Ti5MoN6 (space group C2/m), (10-1) surface by r2SCAN meta-GGA → E_vac − E_F 2.9 eV
Fe3Si4 (0 1 0) (space group C2/m), 3.6 Å slab by r2SCAN+rVV10 → E_vac − E_F 4.5 eV
RhAs (space group Pnma), (101) surface by r2SCAN meta-GGA → E_vac − E_F 5.1 eV
BaPdSn (space group P21/c), (001) surface, ending in BaSn over Pd by r2SCAN meta-GGA → E_vac − E_F 3.1 eV
Ni2Ti2Zn3 (10-11) (space group R-3m), 10.7 Å slab by HSE06 hybrid DFT → E_vac − E_F 3.3 eV
AgAu3Zn2 (1 1 0) (space group Cmmm), Ag termination above Au by r2SCAN meta-GGA → E_vac − E_F 4.3 eV
CuSr2 (0 1 0) (space group C2/m), 8.6 Å slab by r2SCAN+D3(BJ)-ATM → E_vac − E_F 2.7 eV
Ge4La2NiRh (0 0 1) (space group Amm2), half a layer of Ge termination above La by r2SCAN meta-GGA → E_vac − E_F 3.9 eV
Mo9W (1 1 0) (space group P4/mmm), 4.4 Å slab by DFT (PBEsol) → E_vac − E_F 4.5 eV
AgAlZr (11-20) (space group P63/mmc), 6.8 Å slab by DFT (PBEsol) → E_vac − E_F 4.6 eV
YAuSi, (001) film, about 12 Å thick (on the ordered crystal's own axes), with La for the outermost Y by DFT (PBEsol) → E_vac − E_F 2.6 eV
OSiZr3 (1 0 0) (space group Cmcm), 7.0 Å slab by HSE12s → E_vac − E_F 3.1 eV
Ru7ScTi6 (3-2-12) (space group R-3) by r2SCAN meta-GGA → E_vac − E_F 4.4 eV
Ag2In5Mg4 (0 0 1) (space group P2/m), In termination above Ag by r2SCAN meta-GGA → E_vac − E_F 4.1 eV
FeGdNi4 (1 3 0) (space group Cmmm) by r2SCAN meta-GGA → E_vac − E_F 3.9 eV
TaMnTe2, neutral Te vacancy (4-fold site) in a sheet, 32-atom cell by DFT (PBEsol) → E_vac − E_F 4.3 eV